Simulation summary

When Nb2FePdSn2 (I-42d) is calculated with r2SCAN, the electron Frohlich coupling is 0.341, the electron polaron binding is 11 meV and the electron polaron mass is 1.1 m_e.